Formula & Symmetry & Method & Result \\
\hline
Pt₂AgIn & No. 123 & r2SCAN meta-GGA & unscreened Drude plasma energy 4.69 eV; lowest bare plasma energy over all polarisations 4.18 eV; lowest plasmon energy ħω_pl 20.32 eV; plasmonic figure of merit −ε′/ε″ at 633 nm 0.29; solar absorptance of an opaque sample 37 %; visible light transmittance of a 10 nm film 25 % \\
Sc₂Co₃Ir & No. 166 & r2SCAN meta-GGA & unscreened Drude plasma energy 3.59 eV; lowest bare plasma energy over all polarisations 3.48 eV; lowest plasmon energy ħω_pl 10.49 eV; plasmonic figure of merit −ε′/ε″ at 633 nm 0.09; solar absorptance of an opaque sample 38 %; visible light transmittance of a 10 nm film 18 % \\
Y₂IrInC & No. 123 & r2SCAN meta-GGA & unscreened Drude plasma energy 5.11 eV; lowest bare plasma energy over all polarisations 4.65 eV; lowest plasmon energy ħω_pl 7.51 eV; solar absorptance of an opaque sample 43 %; visible light transmittance of a 10 nm film 31 %; bandwidth of hyperbolic dispersion 0.00 eV \\
Ta₂Au & No. 139 & r2SCAN meta-GGA & unscreened Drude plasma energy 6.09 eV; lowest bare plasma energy over all polarisations 5.25 eV; lowest plasmon energy ħω_pl 15.85 eV; plasmonic figure of merit −ε′/ε″ at 633 nm 0.06; solar absorptance of an opaque sample 39 %; visible light transmittance of a 10 nm film 20 % \\
CaMg₂Zn & No. 63 & r2SCAN meta-GGA & unscreened Drude plasma energy 5.04 eV; lowest bare plasma energy over all polarisations 4.14 eV; lowest plasmon energy ħω_pl 10.63 eV; plasmonic figure of merit −ε′/ε″ at 633 nm 1.4; solar absorptance of an opaque sample 24 %; visible light transmittance of a 10 nm film 36 % \\
BiPdTe & No. 31 & r2SCAN+rVV10 & unscreened Drude plasma energy 4.39 eV; lowest bare plasma energy over all polarisations 4.12 eV; lowest plasmon energy ħω_pl 16.23 eV; solar absorptance of an opaque sample 41 %; visible light transmittance of a 10 nm film 19 %; bandwidth of hyperbolic dispersion 0.00 eV \\
ZrPdSb & Pnma & r2SCAN meta-GGA & unscreened Drude plasma energy 2.52 eV; lowest bare plasma energy over all polarisations 2.06 eV; lowest plasmon energy ħω_pl 17.03 eV; solar absorptance of an opaque sample 50 %; visible light transmittance of a 10 nm film 25 %; bandwidth of hyperbolic dispersion 0.00 eV \\
Hf₂Nb₂Au & No. 139 & r2SCAN meta-GGA & unscreened Drude plasma energy 4.67 eV; lowest bare plasma energy over all polarisations 3.71 eV; lowest plasmon energy ħω_pl 12.87 eV; solar absorptance of an opaque sample 38 %; visible light transmittance of a 10 nm film 19 %; bandwidth of hyperbolic dispersion 0.00 eV \\
Ti₅Sn₃As & No. 193 & r2SCAN meta-GGA & unscreened Drude plasma energy 2.44 eV; lowest bare plasma energy over all polarisations 2.05 eV; lowest plasmon energy ħω_pl 17.05 eV; solar absorptance of an opaque sample 47 %; visible light transmittance of a 10 nm film 29 %; bandwidth of hyperbolic dispersion 0.00 eV \\
ErPt2 & Fd-3m & r2SCAN meta-GGA & unscreened Drude plasma energy 3.93 eV; lowest plasmon energy ħω_pl 12.35 eV; solar absorptance of an opaque sample 41 %; visible light transmittance of a 10 nm film 12 %; mean interband ε″ (800–2500 nm) 37 \\
Ca6AgIn & I4/mmm & r2SCAN meta-GGA & unscreened Drude plasma energy 3.59 eV; lowest bare plasma energy over all polarisations 3.50 eV; lowest plasmon energy ħω_pl 9.56 eV; plasmonic figure of merit −ε′/ε″ at 633 nm 2.1; solar absorptance of an opaque sample 28 %; visible light transmittance of a 10 nm film 64 % \\
ScPtZnIn & No. 216 & r2SCAN meta-GGA & unscreened Drude plasma energy 4.74 eV; lowest plasmon energy ħω_pl 12.84 eV; plasmonic figure of merit −ε′/ε″ at 633 nm 0.31; solar absorptance of an opaque sample 42 %; visible light transmittance of a 10 nm film 31 %; mean interband ε″ (800–2500 nm) 29 \\